Simulation summary

compound  symmetry  theory  result
CuIn5Se8  No. 216  r2SCAN+rVV10  Cu RMS displacement per axis at 298 K 0.138 Å; In RMS displacement per axis at 298 K 0.122 Å; Se RMS displacement per axis at 298 K 0.108 Å
MnTaWO6  P42nm  r2SCAN+U  Mn RMS displacement per axis at 298 K 0.078 Å; Ta RMS displacement per axis at 298 K 0.063 Å; W RMS displacement per axis at 298 K 0.058 Å; O RMS displacement per axis at 298 K 0.077 Å
SrIn2Se4  No. 66  r2SCAN+rVV10  Sr RMS displacement per axis at 298 K 0.125 Å; In RMS displacement per axis at 298 K 0.119 Å; Se RMS displacement per axis at 298 K 0.116 Å
Mn2V3O8  No. 12  r2SCAN+U  Mn RMS displacement per axis at 298 K 0.083 Å; V RMS displacement per axis at 298 K 0.073 Å; O RMS displacement per axis at 298 K 0.082 Å
ordered Mg0.875Cd0.0625Zn0.0625O  No. 123  r2SCAN meta-GGA  Mg RMS displacement per axis at 298 K 0.066 Å; Cd RMS displacement per axis at 298 K 0.059 Å; Zn RMS displacement per axis at 298 K 0.068 Å; O RMS displacement per axis at 298 K 0.066 Å
cotunnite-type stannous chloride  -  r2SCAN+rVV10  Sn RMS displacement per axis at 298 K 0.189 Å; Cl RMS displacement per axis at 298 K 0.164 Å
SrBiCuOSe2  No. 11  r2SCAN meta-GGA  Sr RMS displacement per axis at 298 K 0.102 Å; Bi RMS displacement per axis at 298 K 0.105 Å; Cu RMS displacement per axis at 298 K 0.144 Å; O RMS displacement per axis at 298 K 0.101 Å; Se RMS displacement per axis at 298 K 0.106 Å
AgAl5Te8  No. 111  r2SCAN+rVV10  Ag RMS displacement per axis at 298 K 0.162 Å; Al RMS displacement per axis at 298 K 0.115 Å; Te RMS displacement per axis at 298 K 0.116 Å